Calculated properties

crystal & space group & method & result \\
\hline
monoclinic BiGaO$_3$ & P2$_1$/c, monoclinic & r²SCAN+rVV10 & unit-cell volume (20 atoms) 276.1 Å³; volume per atom 13.80 Å³ \\
1T-NiTe2 & P-3m1 & SevenNet-0 (machine-learned potential) & unit-cell volume 69.66 Å³; number of atoms in the cell 3; volume per atom 23.22 Å³ \\
triclinic Bi$_2$SnO$_4$ & P1, triclinic & r²SCAN+rVV10 & unit-cell volume 1322 Å³; number of formula units Z 11; volume per atom 17.17 Å³ \\
tetragonal CaMo$_2$O$_4$ & I4$_1$/amd, tetragonal & hybrid DFT (HSE06) & unit-cell volume (Z = 4) 340.2 Å³ \\
hexagonal Er$_3$Mo$_2$B$_{10}$ & P6/mmm, hexagonal & DFT (PBE) & unit-cell volume 153.9 Å³; number of formula units Z 1 \\
orthorhombic Mg$_2$RhBeB$_5$ & Pbam, orthorhombic & DFT (r2SCAN) & unit-cell volume 352.1 Å³; number of formula units Z 4 \\
rhombohedral NaBa$_3$VO$_6$ & R$\bar{3}$c, rhombohedral & DFT (r2SCAN) & unit-cell volume (hexagonal axes, 66 atoms) 1032 Å³ \\
tetragonal MgTiNi & P4/nmm, tetragonal & DFT (PBEsol) & unit-cell volume 92.55 Å³; number of atoms in the cell 6 \\